{"compound": "triclinic Gd₂Mn₃Sb₄S₁₂", "space_group": "P1̄", "method": "r²SCAN", "hole effective mass m_h* at 11° to the [11̄0] axis [m₀]": 1.3, "hole band mass in a direction inclined at 6° to [001] [m₀]": 2.1, "effective mass of holes at 28° to the bc-plane normal [m₀]": 7.2}
{"compound": "orthorhombic SrPd₂P₄", "space_group": "Fddd", "system": "neutral Sr vacancy, strontium-rich environment", "method": "r²SCAN", "unrelaxed E_form [eV]": 3.92, "total moment difference (final − initial) [μB]": 0.0}
{"compound": "tetragonal CaLaIr₄Si₄", "space_group": "P4/mmm", "method": "r²SCAN", "reflectivity for light of wavelength 450 nm [%]": 40, "reflectivity for light of wavelength 550 nm [%]": 44, "reflectivity for light of wavelength 633 nm [%]": 47, "reflectivity for light of wavelength 650 nm [%]": 47}
{"compound": "rhombohedral TaW₂B₆", "space_group": "R3̄m", "system": "-1.5% [112̄0] uniaxial strain", "method": "GGA-PBEsol", "remark": "without LO-TO splitting", "highest phonon wavenumber at q = 0 (without LO–TO splitting) [cm^-1]": 926}
{"compound": "orthorhombic TiSn₇O₁₆", "space_group": "Immm", "system": "Sn vacancy, Wyckoff 4i, at 0 0 0.25 in direct coordinates", "method": "r2SCAN with HSE06 band edges", "(0/3-) level relative to the valence band maximum [eV]": 1.73, "(0/3-) level's depth below the conduction band minimum [eV]": 1.66}
{"compound": "monoclinic C₁₂H₁₆MgO₈", "space_group": "P2₁/c", "method": "r2SCAN+rVV10", "E_hull [meV atom⁻¹]": 192, "cohesive energy of the solid [eV per atom]": 4.78, "calculated density [g/cm³]": 1.61}
{"compound": "tetragonal La₅Si₃N", "space_group": "I4/mcm", "method": "r²SCAN", "rigidity modulus [GPa]": 29.2, "E [GPa]": 74.2, "Poisson's coefficient ν": 0.27, "calculated density [g/cm³]": 5.52, "modulus of hydrostatic compression [GPa]": 54.5, "universal anisotropic index": 0.24}
{"compound": "CaSnO₃–KTaO₃ heterointerface grown on KTa₀.₇₅Nb₀.₂₅O₃(001)", "method": "a dielectric-dependent hybrid + SOC", "valence band offset of CaSnO₃ with respect to KTaO₃ [eV]": -0.608, "calculated E_g(CaSnO₃) [eV]": 4.821, "calculated E_g(KTaO₃) [eV]": 3.772}
{"compound": "orthorhombic RaSbO₂Br", "space_group": "Cmcm", "system": "121Sb nuclear gamma resonance (NGR) spectrum", "method": "r²SCAN", "Sb Mössbauer isomer shift with respect to InSb [mm/s]": -2.82, "quadrupolar coupling constant at the Sb nucleus [mm/s]": 12.42, "principal EFG component V_zz at the Sb site [×10²¹ V/m²]": -28.3, "quadrupole asymmetry parameter for antimony": 0.30}
{"compound": "Sc6PS5", "space_group": "C2/m", "system": "(131) surface, ending in Sc6PS5 over Sc6PS5", "method": "r²SCAN", "mean of the two principal surface stresses (tension positive) [N/m]": 2.0}
{"compound": "monoclinic Sr₃CaCu₂O₆", "space_group": "Cm", "system": "300 K", "method": "r²SCAN", "lattice thermal conductivity [W/(m·K)]": 5.7, "κ_lat without phonon-isotope scattering [W/(m·K)]": 5.7, "phonon thermal conductivity κ_ph in grains of size 100 nm [W/(m·K)]": 4.0, "thermal diffusivity of the lattice [mm²/s]": 2.2, "volumetric heat capacity at constant volume [MJ/(m³ K)]": 2.53, "heat-capacity-weighted anharmonic phonon linewidth as a percentage of frequency": 2.5}
{"compound": "orthorhombic SrPt₅Au₇", "space_group": "Imm2", "method": "r²SCAN", "plasma energy [eV]": 4.23, "Fermi-surface rms average of v_F [×10⁵ m/s]": 5.38, "interconnect figure of merit ρλ [×10⁻¹⁶ Ω m²]": 15.5, "minimum plasma frequency [eV]": 3.91, "ħω_p (max) [eV]": 4.56, "ρλ along the most favorable axis [×10⁻¹⁶ Ω m²]": 12.9}
{"compound": "VCoAs", "space_group": "Pnma", "method": "r²SCAN", "E_hull [meV atom⁻¹]": 0.0, "cohesive energy of the solid [eV per atom]": 4.53, "calculated density [g/cm³]": 7.95}
{"compound": "tetragonal zinc cadmium thiocyanate (CdZn(SCN)₄)", "space_group": "I4̄", "method": "HSE", "calculated minimum direct energy gap [eV]": 4.83, "calculated fundamental gap including spin–orbit effects [eV]": 4.68}
{"compound": "tetragonal Ir₂TiGa", "space_group": "I4/mmm", "method": "r²SCAN", "bulk modulus B [GPa]": 253}
{"compound": "Y11Pd4Al9", "space_group": "Cmmm", "method": "r²SCAN", "plasma energy [eV]": 2.55, "Fermi-surface rms average of v_F [×10⁵ m/s]": 3.45, "interconnect figure of merit ρλ [×10⁻¹⁶ Ω m²]": 28.8, "minimum plasma frequency [eV]": 1.45, "ħω_p (max) [eV]": 3.74, "ρλ along the most favorable axis [×10⁻¹⁶ Ω m²]": 14.3}
{"compound": "rhombohedral TlAcSe₂", "space_group": "R3̄m", "method": "r2SCAN+rVV10", "principal EFG component V_zz at the Tl site [×10²¹ V/m²]": -3.19, "quadrupole asymmetry parameter for thallium": 0.00, "principal EFG component V_zz at the Ac site [×10²¹ V/m²]": 9.01, "quadrupole asymmetry parameter for actinium": 0.00, "principal EFG component V_zz at the Se site [×10²¹ V/m²]": 1.75, "quadrupole asymmetry parameter for selenium": 0.00}
{"compound": "CuMnAu2O6", "space_group": "C2/c", "method": "r2SCAN+U", "VB1–VB2 splitting in the spin channel of the VBM [eV]": 0.00}
{"compound": "tetragonal TaNb₁₄In", "space_group": "P4/mmm", "method": "r²SCAN", "elastic tensor component C11 [GPa]": 247, "elastic tensor component C12 [GPa]": 133, "elastic tensor component C13 [GPa]": 132, "elastic tensor component C33 [GPa]": 247, "elastic tensor component C44 [GPa]": 28.5, "elastic tensor component C66 [GPa]": 34.6}
{"compound": "CeCu5Sn", "space_group": "Pnma", "method": "r²SCAN", "magnetic moment per atom [μB per atom]": 0.0}
{"compound": "tetragonal AlSnSe₂", "space_group": "I4/mcm", "method": "r2SCAN + SOC", "remark": "The undoped crystal's own electrons and holes change the coefficient by 10 μV/K or more up to 10²¹ per cm³ at 300 K, up to 10²¹ at 600 K and up to 10²¹ at 900 K, and the second set's often at heavier doping and lower temperature too. Those values, of which some even have their sign reversed, hang on the overlap, and on giving electrons and holes the same relaxation time. r2SCAN can close a real gap. HSE06 gives these bands no gap", "undoped electrical conductivity over relaxation time at 300 K [×10¹⁸ per Ω m s]": 250, "undoped electrical conductivity over relaxation time at 600 K [×10¹⁸ per Ω m s]": 250, "undoped electrical conductivity over relaxation time at 900 K [×10¹⁸ per Ω m s]": 240}
{"compound": "sanbornite (barium disilicate)", "system": "substitutional F on the O site, defect on 8d at 0.09, 0.04, 0.76, under the growth conditions where it forms most easily", "method": "r2SCAN with HSE06 band edges", "energy of defect formation with the Fermi level at the gap centre [eV]": -0.08}
{"compound": "orthorhombic C₅H₉N₂O₈Y", "space_group": "C222₁", "method": "r2SCAN+rVV10", "remark": "without LO-TO splitting", "highest phonon wavenumber at q = 0 (without LO–TO splitting) [cm^-1]": 3463}
{"compound": "Sr2C3", "space_group": "Pnnm", "method": "r²SCAN", "min. optical phonon freq. at Γ (imag. as negative) [cm^-1]": 33.99, "average ε_∞": 5.664, "static refractive index n(0) averaged over directions": 2.380}